CsMo3Se3 [P6_3/m] / DFT-PBE / total magnetic moment: 0.00 μB per formula unit
Ba4SrO5 [Cmcm] / hybrid DFT (HSE06) / total magnetic moment: 0.00 μB/formula unit
TlTmSe2 [R-3m] / r²SCAN+rVV10 (remark: 4f moments left out) / total spin moment: 0.00 μB per formula unit
YFe3Ga2 [P6/mmm] / DFT (r2SCAN) / net magnetic moment: 5.72 μB/formula unit
V3Fe4Ga [Pmmm] / DFT (r2SCAN) (remark: doubtful; another spin order may be lower) / total magnetic moment per formula unit: 4.40 μB
Zr3WFe8 [R3m] / DFT (r2SCAN) / magnetic moment per formula unit: 16.51 μB
Sr2MoO4 [I4/mmm] / r²SCAN+U / net magnetic moment: 0.00 μB/formula unit
L12 Mn3Ge [Pm-3m] / r²SCAN+SOC (remark: other calculations of this phase find no net moment) / magnetic moment per formula unit: 9.40 μB
V3Ir2Pt [P4/mmm] / DFT (r2SCAN) / total spin moment: 0.00 μB/formula unit
FePb [Cmmm] / DFT-PBEsol (remark: another spin order may be lower) / net moment: 2.21 μB per formula unit
BaZn(CO3)2 [P2_1/m] / r²SCANh / net moment: 0.00 μB per formula unit
GeTaO4 [Imma] / DFT (r2SCAN) / net magnetic moment: 0.00 μB/formula unit
LaZn11 [I4_1/amd] / revTPSS / magnetic moment per formula unit: 0.00 μB
Tl3MnO6 [R-3] / DFT (r2SCAN) / total magnetic moment: 0.76 μB/formula unit
Re2Fe [I4/mmm] / DFT (r2SCAN) / net magnetic moment: 3.30 μB per formula unit
Cs6Fe2O5 [C2/m] / DFT (r2SCAN) / net magnetic moment: 0.00 μB/formula unit
D019 MoCo3 [P63/mmc] / optB86b-vdW (remark: other calculations of this phase find no net moment) / net moment: 0.93 μB per formula unit
KLaBe3O5 [P3] / r²SCAN+rVV10 / net magnetic moment: 0.00 μB/formula unit
Ti3F11 [C2] / r²SCAN+U / magnetic moment: 1.00 μB per formula unit
Ac2MgCrO6 [P2_1/c] / r²SCAN+U / magnetic moment: 2.0 μB per formula unit
Ca4AgPSe2 [Cmmm] / DFT (r2SCAN) / total magnetic moment per formula unit: 0.00 μB
Fe3Ni [C2/m] / DFT (LDA) (remark: another spin order may be lower) / magnetic moment: 5.65 μB/formula unit
CaSbO3 [P2_1/c] / DFT (r2SCAN) / magnetic moment per formula unit: 0.00 μB
Ir3Be2Si [P-3m1] / DFT-PBEsol / magnetic moment: 0.00 μB per formula unit
Ba3RhI3 [I4_132] / DFT (r2SCAN) / magnetic moment: 0.00 μB per formula unit
Ba2SrRuH6O [P4/mbm] / r²SCANh / total magnetic moment per formula unit: 0.00 μB
NiScSe [Immm] / r²SCAN+rVV10 (remark: the magnetic order is undecided) / magnetic moment: 0.2 μB/formula unit
BiInTeSe [R-3m] / r²SCAN+rVV10 / magnetic moment per formula unit: 0.00 μB
Fe2PtNiN [P4/mmm] / hybrid DFT (HSE06) / net moment: 6.47 μB per formula unit
Ca4Mn3O7 [R-3m] / r²SCAN+U / net moment: 0.00 μB per formula unit
SrNi3Sb2As [P4_2/mmc] / DFT (r2SCAN) / net magnetic moment: 0.00 μB/formula unit
Sc3TiRh4BiTe3 [P-43m] / r²SCAN+rVV10 / magnetic moment per formula unit: 0.00 μB